First-principles data

Formula	Symmetry	Theory	Unit cell volume (Z = 1) [Å³]
Ba2AuAl7	P-4m2	OFR2	227.9